crystal & symmetry & theory & cell volume V (hexagonal axes) [Å³] & number of atoms in the cell \\
\hline
Sc$_{3}$ZnN & No. 167 & PET-OMAD-S+D3(BJ) (machine-learned potential) & 474.4 & 30 \\